First-principles data

| crystal | space group | theory | remark | result |
|---|---|---|---|---|
| KAgTe<sub>2</sub> | P4/mbm | DFT (r2SCAN) | - | net magnetic moment 0.00 μB/formula unit |
| Co3Cl5Br | Cm | TASK | another spin order may be lower | magnetic moment 9.0 μB/formula unit |
| ScCu<sub>2</sub>Ge<sub>2</sub> | I4/mmm | DFT (r2SCAN) | - | net magnetisation 0.00 μB per formula unit |
| BaLaMgTaO<sub>6</sub> | I-4 | DFT (r2SCAN) | - | magnetic moment 0.00 μB/formula unit |
| Ba2SrCu2HgO6 | P4/mmm | DFT (r2SCAN) | - | total magnetic moment 0.00 μB/formula unit |
| Mo2S3 | P21/m | DFT-PBEsol | - | magnetic moment 0.00 μB/formula unit |
| Ca<sub>2</sub>PdGa<sub>7</sub> | P-4m2 | DFT (r2SCAN) | - | total magnetization per formula unit 0.00 μB |
| Th<sub>2</sub>Be<sub>2</sub>AlSi | Imm2 | DFT (r2SCAN) | - | total magnetic moment 0.00 μB/formula unit |
| Li<sub>2</sub>SbO(PO<sub>4</sub>) | P4/ncc | DFT (r2SCAN) | - | magnetic moment 0.00 μB/formula unit |
| ZrCo<sub>3</sub>B<sub>3</sub>C | P6<sub>3</sub>/m | DFT-PBE | - | magnetic moment per formula unit 0.00 μB |
| Ca<sub>2</sub>(CN<sub>2</sub>)F<sub>2</sub> | P-3m1 | r²SCAN+rVV10 | - | net magnetic moment 0.00 μB/formula unit |
| CaCrP<sub>2</sub>O<sub>7</sub> | P-1 | r²SCAN+U | - | total magnetic moment per formula unit 0.00 μB |